Computed values

ScNi15Ge4 (space group P4/mmm)
functional: DFT (r2SCAN)
magnetic moment per formula unit: 1.28 μB

Sr3V2MoO9 (space group P4/mmm)
functional: DFT (r2SCAN)
magnetic moment per formula unit: 0.00 μB

Y2RuAlO6 (space group Fm-3m)
functional: LAK
remark: another spin order may be lower
magnetic moment per formula unit: 1.0 μB

CuS2 (space group R-3m)
functional: r2SCAN+rVV10
magnetic moment per formula unit: 0.00 μB

NpRh2Ge2 (space group I4/mmm)
functional: rVV10
magnetic moment per formula unit: 4.40 μB

YbSi2 (space group P6/mmm)
functional: DFT (r2SCAN)
magnetic moment per formula unit: 0.00 μB

Li3Mn(CN2)N (space group P4/nmm)
functional: DFT (r2SCAN)
magnetic moment per formula unit: 0.00 μB

Co2FeGa (space group Fm-3m)
functional: DFT (PBEsol)
magnetic moment per formula unit: 4.98 μB

RbAlSi3O8 (space group Cc)
functional: DFT (r2SCAN)
magnetic moment per formula unit: 0.00 μB

Hf4Te5 (space group Pmmn)
functional: r2SCAN+rVV10
magnetic moment per formula unit: 0.00 μB

ZnGaAlTe4 (space group I-4)
functional: DFT (r2SCAN)
magnetic moment per formula unit: 0.00 μB

zinc blende FeAs
functional: DFT (r2SCAN)
magnetic moment per formula unit: 0.00 μB